Calculated properties

| formula | symmetry | method | result |
|---|---|---|---|
| Co5ZnAl2B2 | P4/mbm | r2SCAN meta-GGA | main component Vzz of the EFG tensor at Zn -0.86 ×10²¹ V/m²; EFG asymmetry (Zn) 0.00; absolute value of eQV_zz/h at the zinc nucleus 2.55 MHz; highest nuclear quadrupole resonance frequency of zinc 0.765 MHz; main component Vzz of the EFG tensor at Al 0.61 ×10²¹ V/m²; EFG asymmetry (Al) 0.72 |
| Sr2Fe(BO3)2 | C2/m | r²SCAN+U | main component Vzz of the EFG tensor at B 2.67 ×10²¹ V/m²; EFG asymmetry (B) 0.09; absolute value of eQV_zz/h at the boron nucleus 2.62 MHz; highest nuclear quadrupole resonance frequency of boron 1.31 MHz |
| Ni4AlSi3 | R3, #146 | r2SCAN meta-GGA | main component Vzz of the EFG tensor at Al -0.98 ×10²¹ V/m²; EFG asymmetry (Al) 0.00; absolute value of eQV_zz/h at the aluminum nucleus 3.46 MHz; highest nuclear quadrupole resonance frequency of aluminum 1.04 MHz; main component Vzz of the EFG tensor at Si -2.06 ×10²¹ V/m²; EFG asymmetry (Si) 0.09 |
| Y3NiPd2In3 | P-62m, #189 | r2SCAN meta-GGA | main component Vzz of the EFG tensor at Y 2.27 ×10²¹ V/m²; EFG asymmetry (Y) 0.34; main component Vzz of the EFG tensor at Ni 3.10 ×10²¹ V/m²; EFG asymmetry (Ni) 0.00; absolute value of eQV_zz/h at the nickel nucleus 12.1 MHz; highest nuclear quadrupole resonance frequency of nickel 6.07 MHz |
| RaHfF6 | R-3m | r2SCAN meta-GGA | main component Vzz of the EFG tensor at F -2.87 ×10²¹ V/m²; EFG asymmetry (F) 0.95 |
| Ag5CuF8 | I-4, #82 | r²SCAN+U | main component Vzz of the EFG tensor at Cu -17.9 ×10²¹ V/m²; EFG asymmetry (Cu) 0.00; absolute value of eQV_zz/h at the copper nucleus 95.4 MHz; highest nuclear quadrupole resonance frequency of copper 47.7 MHz |
| YAlGe | I4/mmm | r2SCAN meta-GGA | main component Vzz of the EFG tensor at Y 1.31 ×10²¹ V/m²; EFG asymmetry (Y) 0.00; main component Vzz of the EFG tensor at Al 1.62 ×10²¹ V/m²; EFG asymmetry (Al) 0.71; absolute value of eQV_zz/h at the aluminum nucleus 5.76 MHz; highest nuclear quadrupole resonance frequency of aluminum 1.60 MHz |
| SrAgGa4 | Cmcm | r2SCAN meta-GGA | main component Vzz of the EFG tensor at Sr 2.42 ×10²¹ V/m²; EFG asymmetry (Sr) 0.31; absolute value of eQV_zz/h at the strontium nucleus 17.9 MHz; highest nuclear quadrupole resonance frequency of strontium 2.95 MHz; main component Vzz of the EFG tensor at Ag -0.96 ×10²¹ V/m²; EFG asymmetry (Ag) 0.28 |
| YSc2GeC | P4/mmm, #123 | r2SCAN meta-GGA | main component Vzz of the EFG tensor at Y -21.9 ×10²¹ V/m²; EFG asymmetry (Y) 0.00; main component Vzz of the EFG tensor at Sc -13.4 ×10²¹ V/m²; EFG asymmetry (Sc) 0.00; absolute value of eQV_zz/h at the scandium nucleus 71.1 MHz; highest nuclear quadrupole resonance frequency of scandium 15.2 MHz |
| Ca2MgNi2 | C2/c, #15 | r2SCAN meta-GGA | main component Vzz of the EFG tensor at Ca 2.48 ×10²¹ V/m²; EFG asymmetry (Ca) 0.60; absolute value of eQV_zz/h at the calcium nucleus 2.44 MHz; highest nuclear quadrupole resonance frequency of calcium 0.504 MHz; main component Vzz of the EFG tensor at Mg -1.42 ×10²¹ V/m²; EFG asymmetry (Mg) 0.57 |
| Mg4CrRh5 | P4/mmm, #123 | r2SCAN meta-GGA | main component Vzz of the EFG tensor at Cr -1.09 ×10²¹ V/m²; EFG asymmetry (Cr) 0.33; absolute value of eQV_zz/h at the chromium nucleus 3.94 MHz; highest nuclear quadrupole resonance frequency of chromium 2.01 MHz |
| Sc4Rh2PdIn | R-3m, #166 | r2SCAN meta-GGA | main component Vzz of the EFG tensor at Pd 1.95 ×10²¹ V/m²; EFG asymmetry (Pd) 0.00; absolute value of eQV_zz/h at the palladium nucleus 31.1 MHz; highest nuclear quadrupole resonance frequency of palladium 9.33 MHz; main component Vzz of the EFG tensor at In -0.51 ×10²¹ V/m²; EFG asymmetry (In) 0.00 |
| CaZnGe | P6_3/mmc, #194 | r2SCAN meta-GGA | main component Vzz of the EFG tensor at Zn 9.64 ×10²¹ V/m²; EFG asymmetry (Zn) 0.00; absolute value of eQV_zz/h at the zinc nucleus 28.4 MHz; highest nuclear quadrupole resonance frequency of zinc 8.53 MHz |
| MgAu2Zn | P4/mmm, #123 | r2SCAN meta-GGA | main component Vzz of the EFG tensor at Mg -0.35 ×10²¹ V/m²; EFG asymmetry (Mg) 0.00; absolute value of eQV_zz/h at the magnesium nucleus 1.69 MHz; highest nuclear quadrupole resonance frequency of magnesium 0.508 MHz; main component Vzz of the EFG tensor at Zn 1.13 ×10²¹ V/m²; EFG asymmetry (Zn) 0.00 |
| ZnSbF6 | R-3, #148 | r2SCAN meta-GGA | main component Vzz of the EFG tensor at Zn -0.47 ×10²¹ V/m²; EFG asymmetry (Zn) 0.00; absolute value of eQV_zz/h at the zinc nucleus 1.38 MHz; highest nuclear quadrupole resonance frequency of zinc 0.415 MHz; main component Vzz of the EFG tensor at Sb -0.86 ×10²¹ V/m²; EFG asymmetry (Sb) 0.00 |
| Pd7InBi2As2 | C2/m, #12 | r2SCAN meta-GGA | main component Vzz of the EFG tensor at Bi -19.7 ×10²¹ V/m²; EFG asymmetry (Bi) 0.13; absolute value of eQV_zz/h at the bismuth nucleus 201 MHz; highest nuclear quadrupole resonance frequency of bismuth 33.5 MHz; main component Vzz of the EFG tensor at As -6.55 ×10²¹ V/m²; EFG asymmetry (As) 0.03 |